CrZr3S6 (R-3) by DFT (r2SCAN) -> Cr 3d orbital occupancy per atom 4.8, centroid of the occupied Cr 3d PDOS (E_F = 0) -2.30 eV, Zr 4d orbital occupancy per atom 2.8, S 3p orbital occupancy per atom 4.6, centroid of the occupied S 3p PDOS (E_F = 0) -4.17 eV